DFT results

[DFT (r2SCAN)] HfAu5 (space group C2/m): colour parameter L* = 74, color coordinate a* = 3, CIE 1976 b* coordinate = 2, CIELAB chroma C* = 4
[DFT (r2SCAN)] Fe₂GaSi (space group P4/mmm, #123): colour parameter L* = 76, color coordinate a* = 1, CIE 1976 b* coordinate = 7, CIELAB chroma C* = 7